DFT results

SrTaF7 in P2_1/m, no. 11, (010) surface, outermost layer F, subsurface F and SrTaF3, from the bulk band edges
functional: r²SCAN
surface electron affinity χ: 3.60 eV

ordered Hf0.25Ti0.75C in Pm-3m, no. 221
functional: GGA-PBEsol
K0: 258 GPa

hafnium silicon telluride in P4/nmm, no. 129, n-type carriers
functional: r²SCAN + spin-orbit coupling
remark: The undoped crystal's own electrons and holes change the coefficient by 10 μV/K or more up to 10²¹ per cm³ at 300 K, up to 10²¹ at 600 K and up to 10²¹ at 900 K, and the second set's often at heavier doping and lower temperature too. Those values hang on the overlap, and on giving electrons and holes the same relaxation time. r2SCAN can close a real gap. HSE06 gives these bands no gap
Seebeck coefficient at 600 K and a carrier concentration of 1e+20 cm⁻³: -4 μV K⁻¹
Seebeck coefficient at 600 K and a carrier concentration of 1e+21 cm⁻³: 0 μV K⁻¹

FePt2Cu3 in Fddd
functional: r²SCAN + spin-orbit coupling
spin magnetization μ₀M: 0.52 T

Ge2Sb2Se5 in P-3m1
functional: r²SCAN+rVV10
hydrostatic pressure coefficient of the energy gap: -147 meV/GPa
calculated bandgap volume deformation potential αV: 5.71 eV
calculated logarithmic volume derivative of the minimum direct bandgap: 5.71 eV
modulus of hydrostatic compression: 38.8 GPa

AgAsO3 in C2/m, no. 12
functional: PET-OMAD-S (machine-learned potential)
softest optical mode frequency at q = 0 (negative if unstable): 59.41 cm⁻¹

Ba2Sc2Bi2S in I4/mmm, no. 139, (001) surface, outermost layer Ba, subsurface Bi
functional: r²SCAN+rVV10
γ_surf: 0.37 J/m2

In4NAs3 in P-4m2, P substituting for N, 1 in 4
functional: PBE0
remark: doubtful: the k-mesh, or the interpolation on it, may be too coarse
calculated widest band gap in the vicinity of the Fermi level: 0.474 eV
calculated energy gap between occupied and unoccupied states: 0.474 eV

ZrIn3 in I4/mmm, no. 139, (001) biaxial strain, ε = -1.2%
functional: HSEsol
remark: without LO-TO splitting
highest-frequency Γ mode without LO–TO splitting: 205 cm⁻¹

Ti2MnGa in P4/mmm
functional: r²SCAN
remark: metallic, and in good metals electrons carry most of the heat
Pugh's ratio B/G: 1.93
vl: 6.51 km s⁻¹
S-wave velocity VS: 3.60 km s⁻¹
mean sound speed: 4.01 km s⁻¹
ΘD: 493 K
glass limit of κ_lat: 1.3 W/mK

Sc3Zr2Ni2 in C2/m, no. 12
functional: r²SCAN
DOS at EF: 0.85 per eV per atom

La2Rh3PtSi4 in P-4m2, no. 115
functional: r²SCAN
second-order elastic constant C11: 223 GPa
second-order elastic constant C12: 106 GPa
second-order elastic constant C13: 126 GPa
second-order elastic constant C33: 219 GPa
second-order elastic constant C44: 79.6 GPa
second-order elastic constant C66: 31.4 GPa

Ni3AgSn2Sb in Cm, no. 8, (100) biaxial strain, ε = +1.5%
functional: r²SCAN+rVV10
cell volume per atom: 17.2 Å3/atom

beta-K2SO4-type rubidium tetrachlorocobaltate, (101) surface, outermost layer 2 Cl, subsurface Rb, from the bulk band edges
functional: r²SCAN+U+rVV10
surface ionisation energy: 6.37 eV

LaZrNi2As2 in P-3m1, no. 164
functional: r²SCAN
occupation n_5d per La atom: 2.2
DOS-weighted average of E − EF over occupied La 5d states: -2.56 eV
occupation n_4f per La atom: 0.2
DOS-weighted average of E − EF over occupied La 4f states: -2.03 eV
occupation n_4d per Zr atom: 3.1
DOS-weighted average of E − EF over occupied Zr 4d states: -2.65 eV

Sc3Co2Ge3 in Cmcm, no. 63
functional: r²SCAN
L* value: 73
CIELAB a*: 3
b*: 2
C*ab: 4

Sc3GaO6 in R-3, no. 148, holes
functional: HSE06 + spin-orbit coupling
Seebeck coefficient at 900 K and a carrier concentration of 1e+18 cm⁻³: 857 μV K⁻¹
Seebeck coefficient at 900 K and a carrier concentration of 1e+19 cm⁻³: 658 μV K⁻¹
Seebeck coefficient at 900 K and a carrier concentration of 1e+20 cm⁻³: 460 μV K⁻¹
Seebeck coefficient at 900 K and a carrier concentration of 1e+21 cm⁻³: 263 μV K⁻¹

Ba2NiCu in R3m, no. 160, V_Ba^× (site 2 of 2), 28-atom simulation cell, with respect to the elemental phases
functional: r²SCAN
formation energy E_f: 1.80 eV

LaAg(SeO4)2 in P-1, no. 2, (010) surface, outermost layer O, subsurface O and AgO, from the bulk band edges
functional: HSE
surface electron affinity χ: 3.74 eV

Cu4(PO4)3 in C2/c
functional: r²SCAN
net magnetic moment μ: 0.16 Bohr magnetons per atom

ordered Sr0.5Ca0.5Co2Ga2 in P2/c, no. 13, SL with (m, n) = (2, 2)
functional: r²SCAN
E_f: -0.15 eV atom⁻¹

Y5GeS4 in I4/m
functional: r²SCAN
magnitude of the S quadrupole coupling constant: 0.948 MHz
maximum sulfur nuclear quadrupole resonance (NQR) frequency: 0.536 MHz

ordered NaGaSe0.5Te1.5 in Fmm2, no. 42
functional: GGA-PBEsol
harmonic mean of the directional hole effective masses: 0.471 m_e

CaIn(BO3)2 in R-3, no. 148
functional: r²SCAN
K0: 112 GPa